Within r2SCAN, recoil-free γ-ray resonance absorption by antimony-121 in MnSbO2(PO4) in Pbcn is found to have an isomer shift (IS) at the Sb site relative to InSb of 8.43 mm/s, a quadrupolar coupling constant at the Sb nucleus of 4.67 mm/s, a Sb-site V_zz of -10.6 ×10²¹ V/m² and a η of the EFG at Sb of 0.86.